First-principles data

Task: estimate the HSE06 result for Ba3Cu3Sc4O12 [I4/mcm].
Answer: computed E_g 2.97 eV

Task: estimate the r2SCAN result for the dilute limit of Al doping in monoclinic Ti₅MoN₆ [C2/m, No. 12] (remark: it replaces Mo).
Answer: ΔH_soln (at solute saturation) 0.71 eV and relaxation volume ΔV_rel -2.8 Å³ per solute atom

Q: What does r2SCAN give for rhombohedral BiGa₃(BO₃)₄ [R32, No. 155] (at 600 kelvin)?
A: The κ_L,a is 3.2 W/(m K), the b-axis lattice thermal conductivity is 3.2 W/(m K) and the lattice thermal conductivity κ_l in the c direction is 3.3 W/(m K).

Q: What does r2SCAN+rVV10 give for tetragonal Cu₂ZnGeTe₄ [I4̄2m, No. 121]?
A: The mean absorption cross section per unit volume of a small sphere in water at wavelengths from 400 to 700 nm is 7.5 μm² per μm³.

Task: estimate the r2SCAN result for B20 NiSi.
Answer: shortest Ni–Si bond length 2.33 Å

Q: What does PBEsol+DMFT give for trigonal CoMn [P3m1, No. 156] (ε_biax = +1.2% in the (101̄0) plane)?
A: The largest persistent d-electron local moment in the paramagnet is 0.616 Bohr magnetons, the max. d-shell μ_inst is 2.140 Bohr magnetons and the quasiparticle mass renormalisation is 1.718.

Q: What does r2SCAN+SOC give for holes in Y2Se3 [Fddd]?
A: The (S²σ/τ)_max at T = 300 K is 5.9 ×10¹⁰ W/(m K² s), the (S²σ/τ)_max at T = 600 K is 14 ×10¹⁰ W/(m K² s) and the (S²σ/τ)_max at T = 900 K is 22 ×10¹⁰ W/(m K² s).

Q: What does r2SCAN give for cubic Ti₂MoHg [Fm3̄m, No. 225]?
A: The modulus of rigidity is 52 GPa and the E-modulus is 140 GPa.

Task: estimate the HSE06 result for monoclinic Mg₂TaNi₃Sb₃ [Cc, No. 9].
Answer: computed E_g 0.62 eV

Task: estimate the r2SCAN result for pyroxene CaZnGe₂O₆.
Answer: electron Fröhlich parameter α_e 1.70, electron polaron binding energy E_p 110 meV, effective mass of the electron polaron 0.49 m0, Fröhlich α (holes) 6.24 and averaged LO-phonon energy E_LO 63 meV

Task: estimate the r2SCAN result for orthorhombic Ba₂Lu₂Se₅ [Cmc2₁, No. 36].
Answer: modulus of rigidity 21 GPa and E-modulus 55 GPa

Q: What does r2SCAN give for Sc2Mn17C2 [C2/m]?
A: The magnetisation μ_0M is 0.39 T and the spin polarization ratio at the Fermi level is 21 %.

Task: estimate the r2SCAN result for monoclinic PtZn₂Ag₂ [Cm, No. 8].
Answer: formation energy per atom -0.21 eV per atom

Q: What does HSE06 give for orthorhombic KLaRe₂O₆ [Pmn2₁, No. 31]?
A: The magnetic moment per atom is 0.00 μB/atom.

Q: What does r2SCAN give for BaSr3Pd2O4F4 [P4mm]?
A: The Curie temperature is 11 K, the magnetic transition temperature (MFA) is 26 K, the Θ_CW is 26 K and the bandwidth of spin-wave excitations is 187 meV.

Task: estimate the r2SCAN+U+rVV10 result for tetragonal Rb₂WBr₂F₄ [I4/mmm, No. 139].
Answer: energy offset ΔE to the next same-spin valence band 0.00 eV